When In3GaAs2P2 in Amm2 is calculated with MACE-MPA-0+D3(BJ) (machine-learned potential), the unit cell volume is 412.7 Å³ and the number of formula units Z is 2.
We ran PBEsol on V3Cr4 in R3m and found that its unit cell volume (hexagonal axes, Z = 3) is 247.8 Å³.
When BeZn3Te3S in Cm is calculated with PET-OMat-S (machine-learned potential), the unit cell volume is 402.6 Å³, the number of atoms in the cell is 16 and the volume per atom is 25.16 Å³.
We ran SevenNet-l3i5 (machine-learned potential) on Pb2Hg2S3Te in R3m and found that its unit cell volume (hexagonal axes, 24 atoms) is 800.9 Å³.
When Ti2Cd in I4/mmm is calculated with PET-OMat-S (machine-learned potential), the unit cell volume (Z = 2) is 110.8 Å³.
We ran PBEsol on CaAl2SnO6 in R32 and found that its unit cell volume (hexagonal axes) is 301.6 Å³, its number of formula units Z is 3 and its volume per atom is 10.05 Å³.
We ran HSE06 on Ba4MgZn in P4/mmm and found that its unit cell volume is 286.1 Å³ and its number of formula units Z is 1.
We ran rev-vdW-DF2 on Au2AlP3S12 in P-42m and found that its unit cell volume (18 atoms) is 489.6 Å³.
When Fe6CoSi in P4/mmm is calculated with SevenNet-0 (machine-learned potential), the unit cell volume is 90.40 Å³ and the number of atoms in the cell is 8.
When HfSn3Se8 in I-42m is calculated with r2SCAN, the unit cell volume is 618.5 Å³ and the number of formula units Z is 2.
When Rb3WI2F6 in C2/m is calculated with r²SCAN+U, the unit cell volume is 785.5 Å³, the number of formula units Z is 2 and the volume per atom is 32.73 Å³.
We ran r2SCAN on LiCr2N3 in P-3m1 and found that its unit cell volume (Z = 1) is 53.10 Å³.